YSiSe3 (P21/c, #14) by DFT (r2SCAN) -> energy above hull 28 meV/atom, cohesive energy 4.58 eV/atom, density 4.79 g/cm³